First-principles data

MN15-L gives Ga$_2$MnS$_2$Se$_2$ (P1, #1) (remark: other calculations of this phase find no net moment) a net moment per formula unit of 5.00 μB.

DFT-r2SCAN predicts that MoN$_5$NbZr (C2/m, #12) has a total magnetic moment of 0.00 μB/formula unit.

DFT-r2SCAN gives ZrV2O7 (Pnnm) a net moment per formula unit of 0.00 μB.

DFT-r2SCAN gives Y3MnCo8 (R3m) a total magnetic moment of 14.33 μB/formula unit.

DFT-HSE06 predicts that O$_3$RbTa (R-3, #148) has a total magnetic moment per formula unit of 0.00 μB.

DFT-HSE06 gives SrMoF6 (P312) a total spin moment of 2.0 μB/formula unit.

DFT-r2SCAN gives La$_6$Mn$_4$O$_7$P$_4$ (Pccm, #49) a magnetic moment of 0.00 μB per formula unit.

DFT-r2SCAN predicts that Ba$_2$Cu$_{13}$Sc$_2$ (R3m, #160) has a magnetic moment of 0.00 μB per formula unit.

DFT-r2SCAN predicts that HfMn$_9$Ta$_2$ (R-3m, #166) has a magnetic moment of 0.00 μB/formula unit.

DFT-r2SCAN predicts that CrNi15Al4 (P4/mmm) has a magnetic moment of 1.51 μB per formula unit.

DFT-r2SCAN gives Ag$_2$Co$_3$Cu$_2$ (R3m, #160) (remark: another spin order may be lower) a net moment of 5.59 μB/formula unit.

r2SCAN+rVV10 predicts that Be$_3$N$_2$ (Ia-3, #206) has a total magnetic moment of 0.00 μB per formula unit.

DFT-r2SCAN gives Cu$_2$NiO$_2$ (C2/c, #15) a magnetic moment of 0.00 μB/formula unit.

HSE06+D3 gives AgI (P-3m1) a total magnetic moment of 0.00 μB/formula unit.

DFT-r2SCAN gives I$_2$Te (Pnnm, #58) a total spin moment of 0.00 μB per formula unit.

DFT-PBE gives O$_4$TiV (Pmn2$_1$, #31) a total magnetic moment of 0.99 μB per formula unit.

DFT-r2SCAN gives BaThSiO5 (P21/c) a total spin moment per formula unit of 0.00 μB.

LDA+SOC gives AuRh$_3$ (Pm-3m, #221) a magnetic moment of 0.00 μB per formula unit.

r2SCAN+rVV10 gives Y4MgS2 (Cmcm) (remark: the magnetic order is undecided) a net magnetic moment per formula unit of 0.50 μB.

DFT-HSE06 predicts that Cl$_5$CsKNi (Imm2, #44) (remark: another spin order may be lower) has a net magnetic moment per formula unit of 1.00 μB.

DFT-PBEsol gives AlBiO$_6$PbTi (P4/m, #83) a net magnetic moment of 0.00 μB/formula unit.

DFT-PBEsol gives Nd$_4$O$_{12}$Ti$_3$ (R-3, #148) (remark: 4f moments left out) a magnetic moment of 0.00 μB per formula unit.

r2SCAN+U gives Li$_3$MnO$_6$Ta (C2, #5) a magnetic moment of 3.00 μB per formula unit.

PBE+U predicts that Ba$_4$Cr$_3$O$_{12}$Sn (C2/m, #12) (remark: another spin order may be lower) has a total spin moment of 2.0 μB/formula unit.

r2SCAN+rVV10 predicts that stannite-type Cu$_2$FeGeSe$_4$ has a total spin moment of 0.00 μB per formula unit.

r2SCAN+rVV10 predicts that AlSb$_4$Y$_3$ (P6$_3$/mmc, #194) has a total spin moment per formula unit of 0.00 μB.

r2SCAN+rVV10 predicts that O$_3$Sb$_2$ (P321, #150) has a net magnetic moment per formula unit of 0.00 μB.

DFT-r2SCAN gives Sc$_2$Si$_2$Y (Pmc2$_1$, #26) (remark: the magnetic order is undecided) a total spin moment per formula unit of 0.58 μB.

DFT-r2SCAN gives NbO$_6$Sr$_3$ (P2$_1$/c, #14) (remark: the magnetic order is undecided) a magnetic moment of 1.0 μB/formula unit.

DFT-PBEsol predicts that Au$_3$Ti (Pm-3m, #221) (remark: another spin order may be lower) has a magnetic moment per formula unit of 1.72 μB.

DFT-r2SCAN gives CuO$_4$Tc (I-4, #82) a net moment per formula unit of 0.00 μB.

vdW-DF3-opt2 predicts that hexagonal GeSb2Te4 (R-3m) has a net moment of 0.00 μB/formula unit.